First-principles data

Co₅Al₅Ga (space group Imm2) by MACE-MPA-0 (machine-learned potential) -> volume of the unit cell (Z = 2) 273.7 Å³